DFT results

MgCrV(PO4)2(OH)2 (P-1) was studied in r2SCAN+U, where its electron band mass equals 4.10 mₑ.